Computed values

Crystal & Space group & Functional & Result \\
\hline
ZrCo4P2 & #136 & DFT (r2SCAN) & shear modulus 110 GPa; Young's modulus 279 GPa \\
TlVO2(TeO3) & Pna21 & DFT (r2SCAN) & electronic permittivity 5.04; lowest optical vibration 38 cm⁻¹; highest vibration at Γ, with the longitudinal shift 936 cm⁻¹; largest principal refractive index 2.29; largest principal Born charge of V 6.07 e \\